Calculated properties

Q: What does r2SCAN give for Al$_{2}$AsGa$_{2}$Sb$_{3}$ [Fmm2, orthorhombic] (Amm2-ordered)?
A: The directionally averaged hole effective mass (harmonic mean) is 0.159 m₀ and the energy relative to the Pmm2 ordering is -3.105 meV/atom.

Task: estimate the HSE06 result for Cd$_{2}$HgSSe$_{2}$ [P1, triclinic].
Answer: directionally averaged hole effective mass (harmonic mean) 0.264 m₀ and mixing enthalpy with respect to Cc Cd$_{3}$SSe$_{2}$ and Cc Hg$_{3}$SSe$_{2}$ -2.501 meV/atom

Q: What does r2SCAN give for AlMgNS [P4/mmm, tetragonal]?
A: The directionally averaged hole effective mass (harmonic mean) is 0.336 m₀.

Task: estimate the PBEsol result for CdO$_{3}$Sr$_{2}$ [I4/mmm, tetragonal] (remark: doubtful).
Answer: directionally averaged hole effective mass (harmonic mean) 1.239 m₀

Q: What does optB88-vdW give for Cs2KRbCa4Sb4 [I4mm] (remark: doubtful)?
A: The directionally averaged hole effective mass (harmonic mean) is 3.487 m₀.

Task: estimate the r2SCAN result for Br$_{2}$CaClK [Cmcm, orthorhombic].
Answer: directionally averaged hole effective mass (harmonic mean) 1.400 m₀

Task: estimate the r2SCAN+D3(BJ) result for CaCdF$_{2}$H$_{2}$O$_{2}$ [Pm, monoclinic] (remark: doubtful).
Answer: directionally averaged hole effective mass (harmonic mean) 2.420 m₀

Task: estimate the GLLB-SC result for Kr [Fm$\bar{3}$m, cubic] (external pressure of 4 GPa) (remark: doubtful).
Answer: directionally averaged hole effective mass (harmonic mean) 1.310 m₀